DFT results

| compound | space group | method | average QTAIM charge of Cs [e] | average QTAIM charge of K [e] | average QTAIM charge of Ce [e] | average QTAIM charge of F [e] |
|---|---|---|---|---|---|---|
| CsK₂CeF₆ | R3, #146 | r2SCAN+U | 0.92 | 0.89 | 2.29 | -0.83 |